Calculated properties

1. Gd$_{2}$HfO$_{5}$ (space group No. 63): r2SCAN with the gap of HSE06, with independent particles imaginary refractive index k of the film at 193 nm 0.18, film refractive index at 193 nm 2.56
2. K2NaBAs2 (space group C2/m): r2SCAN+rVV10 effective mass of holes in the b direction 0.65 m₀, hole effective mass at 12° from the a* axis 3.3 m₀, hole mass 12° off the c-axis 9.3 m₀
3. Cu2SnS3 (space group Cc): r²SCAN DOS at E$_{F}$ 0.006 per eV per atom
4. BIr$_{2}$RuY (space group No. 123): r²SCAN N_4d(E$_{F}$) of Y in states/(eV·Y atom) 0.054, N_4d(E$_{F}$) of Ru in states/(eV·Ru atom) 0.65, N_5d(E$_{F}$) of Ir in states/(eV·Ir atom) 0.37, N_2p(E$_{F}$) of B in states/(eV·B atom) 0.020
5. antimony phosphate (space group No. 11), H in an interstitial position, Δμ at the growth limit of lowest defect ΔH$_{f}$: r2SCAN+rVV10 with HSE06 band edges defect formation energy ΔH$_{D}$,q (q = +1, E$_{F}$ = E$_{V}$) -1.34 eV, defect formation energy ΔH$_{D}$,q (q = 0, E$_{F}$ = E$_{V}$) 2.92 eV, defect formation energy ΔH$_{D}$,q (q = -1, E$_{F}$ = E$_{V}$) 5.28 eV
6. orthorhombic Ca$_{3}$GeO(110)/hexagonal InGaO$_{3}$(0001) stack: r2SCAN+rVV10 with HSE06 band edges valence band discontinuity ΔE$_{v}$ (positive if higher in Ca$_{3}$GeO) 4.09 eV, conduction band discontinuity ΔE$_{c}$ (positive if higher in Ca$_{3}$GeO) 1.40 eV
7. MnN$_{5}$Sr$_{5}$ (space group No. 12): HSE06 calculated band gap 0.5 eV
8. GaMg$_{2}$ (space group No. 129), in the Mg$_{2}$Si lattice: HSE12s N(E) within ~0.2 eV of E$_{F}$ 0.350 states/eV per atom
9. A15 V3Si (space group Pm-3n): PBEsol a 4.649 angstrom [measured: a = 4.712 Å]
10. Cu$_{7}$O$_{16}$Y$_{4}$ (space group No. 2): r²SCAN C44 75.2 GPa, C55 77.6 GPa, C66 80.9 GPa, C14 -12.4 GPa, C15 -2.9 GPa, C16 47.2 GPa
11. O$_{5}$Pu$_{2}$Rb$_{2}$ (space group No. 123): r²SCAN electron eff. mass (ab plane) 3.8 m₀
12. CaCuY$_{2}$ (space group No. 123): r²SCAN B$_{0}$ 42 GPa
13. Ag$_{4}$Au$_{3}$Sr$_{2}$ (space group No. 69), uniaxially strained by -0.75% along [001]: HSE06 calculated band gap 0.0 eV
14. Ac$_{3}$AlNi$_{2}$O$_{9}$ (space group No. 164): r2SCAN+U volume per atom 12 Å³/atom
15. cesium tetrathiotungstate (space group No. 11): r2SCAN+rVV10 electric field gradient V$_{zz}$ at W -2.38 ×10²¹ V/m², EFG asymmetry (W) 0.01
16. barium zinc pyrophosphate (space group No. 2), Zn antisite on the Ba site: r2SCAN with HSE06 band edges full width at half maximum of the emission band at 300 K for hole capture at charge -1 0.78 eV
17. CuFe (space group No. 67): r²SCAN mean Bader atomic volume of iron 11.6 Å3, mean Bader atomic volume of copper 11.8 Å3
18. AlGaSb$_{2}$ (space group No. 160), Mg-on-Ga substitution, Δμ at the growth limit of lowest defect ΔH$_{f}$: r2SCAN+rVV10 with HSE06 band edges defect formation energy ΔH$_{D}$,q (q = 0, E$_{F}$ = E$_{V}$) 0.89 eV, defect formation energy ΔH$_{D}$,q (q = -1, E$_{F}$ = E$_{V}$) 0.92 eV
19. cobalt metastannate (space group No. 148), T/K = 600: r2SCAN+U median mean free path (MFP) of heat-conducting phonons 32 nm, median group velocity of heat-carrying phonons 3.2 km s⁻¹, median lifetime of heat-carrying phonons 7.7 ps
20. SrBiO2(NO3) (space group Cm): r²SCAN convex hull distance ΔE$_{hull}$ 0.0 meV per atom, cohesive energy of the solid 4.38 eV/atom, density 5.41 g cm⁻³, formation enthalpy with spin-orbit coupling -1.449 eV/atom
21. Mg3Cu2Ga9 (space group Immm): r²SCAN electric field gradient V$_{zz}$ at Cu 1.10 ×10²¹ V/m², EFG asymmetry (Cu) 0.34, Cu quadrupolar coupling magnitude 5.83 MHz, highest Cu NQR frequency 2.97 MHz
22. AlOs$_{3}$V$_{2}$ (space group No. 123), neutral vacant Al site, μ_Al at the Al-rich limit: r²SCAN defect formation energy 3.0 eV
23. Al$_{4}$FePd$_{3}$ (space group No. 123): r²SCAN plasma frequency ω$_{p}$ 5.00 eV, rms band velocity at the Fermi level 6.28 ×10⁵ m/s, ρλ 12.8 ×10⁻¹⁶ Ω m², lowest plasma frequency ω$_{p}$ 3.08 eV, largest principal plasma frequency 5.73 eV, resistivity–mean free path product along the best axis 9.89 ×10⁻¹⁶ Ω m²
24. MgNiO$_{4}$Pb (space group No. 74): r2SCAN+U convex hull distance ΔE$_{hull}$ 40 meV per atom, density 6.89 g cm⁻³, formation enthalpy with spin-orbit coupling -1.624 eV/atom
25. AgBaGe (space group No. 187): HSE06 calculated band gap 0.0 eV
26. Mg$_{4}$N$_{4}$Zr (space group No. 2), O-on-N substitution, site multiplicity 2, Wyckoff letter i, coordinates 0.35, 0.34, 0.49: r2SCAN with HSE06 band edges (remark: further charges may be stable) E(+1/0) - E$_{VBM}$ 2.38 eV, E$_{CBM}$ - E(+1/0) 0.03 eV
27. InNa$_{2}$NpS$_{4}$ (space group No. 10): r²SCAN Np spin moment magnitude (with SOC) 3.41 μB
28. InPdZn$_{2}$ (space group No. 63): r²SCAN unscreened Drude plasma energy 7.02 eV, minimum unscreened ħω_p over polarizations 6.09 eV, lowest plasmon energy 12.15 eV, plasmonic quality factor −ε$_{1}$/ε$_{2}$ at 633 nm 0.56, fraction of incident sunlight absorbed by an opaque specimen 26 %, light transmittance τ$_{v}$ of a 10 nm layer 21 %
29. GeNaP (space group No. 186): PBEsol volume per atom 21 Å³/atom
30. Zr4CoNi (space group I422): PBEsol volume per atom 18 Å³/atom
31. B$_{4}$Ni$_{7}$O$_{16}$U (space group No. 58): r2SCAN+U number of 2p electrons per boron atom in filled states 1.0, occupied B 2p band center relative to the valence band maximum -5.63 eV, number of 2p electrons per oxygen atom in filled states 5.0, occupied O 2p band center relative to the valence band maximum -3.82 eV
32. Rb2YGaBr6 (space group P21/c): r2SCAN+rVV10 electron DOS mass m$_{de}$ 1.2 m₀, CB effective density of states at 300 K 3.4e+19 cm^-3, gap to the next-higher conduction band 0.00 eV, hole mass 1.2 m₀, hole DOS mass m$_{dh}$ 1.8 m₀, effective density of states for holes at T = 300 K 6.2e+19 cm^-3